Simulation summary

[DFT (r2SCAN)] Ru5NbHf2B2 (P4/mbm), Mössbauer signal from 99Ru nuclei: mean isomer shift against Ru metal = -0.14 mm/s
[DFT (r2SCAN)] Ru3Ta2Mg (P4/mmm), Mössbauer signal from 99Ru nuclei: mean isomer shift against Ru metal = -0.13 mm/s
[DFT (r2SCAN)] Ru2VTa3 (Cmmm), Mössbauer signal from 99Ru nuclei: mean isomer shift against Ru metal = 0.02 mm/s